Calculated properties

1. GeSi7C8 (P-4m2), on the lattice of SnSi7C8: HSE06 hybrid DFT calculated band gap 2.2 eV
2. TiPd2Au4(100) surface (#12), 4.5 Å thick film: EAM (force field) surface energy per unit area 1.3 J/m2